{"formula": "CsSrI3", "sg": "Cmcm", "xc": "r2SCAN", "volume [Å³ per atom]": 49}